Simulation summary

We ran r2SCAN on the Mn-Co compound Mn₃Co [No. 71] and found that its bulk resistivity times mean free path along the axis where the product is largest is 20.5 ×10⁻¹⁶ Ω m².

When strontium scandium antimonide (Sr₃Sc₃Sb₄) [No. 12] is calculated with r2SCAN, the enthalpy of formation is -1.03 eV atom⁻¹.

We ran r2SCAN on LaAlTeO₆ [No. 163] (at 600 kelvin) and found that its median free path ℓ of the phonons that carry heat is 11 nm, its median group velocity of heat-carrying phonons is 2.9 km s⁻¹ and its median relaxation time of heat-carrying phonons is 4.1 ps.

We ran r2SCAN on ordered In₀.₁₂₅Ga₀.₈₇₅As [No. 216] and found that its G-modulus is 44 GPa and its modulus of elasticity is 109 GPa.

We ran r2SCAN on ε-TaN [No. 189] (remark: without LO-TO splitting) and found that its ω_max(Γ) is 696 cm⁻¹.

We ran ensemble Monte Carlo (on r2SCAN's valleys corrected by HSE06) on γ-Sr₂GeSe₄ and found that its relative decrease in electron velocity between the peak-velocity field and twice that field is 26 %, its peak electron drift velocity is 0.71 10⁷ cm/s, its field required for 90% of maximum electron velocity is 110 kV/cm, its μe along the field (Monte Carlo) is 72 cm2/V·s, its field Ep at the maximum of the electron velocity-field characteristic is 160 kV/cm and its mean electron energy ⟨E⟩ (F = 20 kV/cm) is 0.044 eV.

When the Mo-Rh-Ga compound MoRh₅Ga₄ [No. 123] is calculated with r2SCAN, the reflectance trough wavelength is 400 nm and the reflectivity at the dip wavelength is 49 %.

We ran Boltzmann equation in r2SCAN on SrLa2Nb2WO12 [C2/c] (temperature: 600) and found that its mean phonon thermal conductivity at 600 K calculated with the r2SCAN functional is 1.18 W/mK, its worst-direction phonon thermal conductivity kph at 600 K (Boltzmann transport, r2SCAN) is 1.13 W/mK, its lattice thermal conductivity anisotropy ratio κ_max/κ_min at 600 K (BTE, r2SCAN) is 1.10, its r2SCAN Boltzmann-equation mean phonon linewidth relative to frequency at 600 K is 7.64 % and its relative coherence contribution to the lattice thermal conductivity at 600 K (BTE, r2SCAN) is 63.30 %.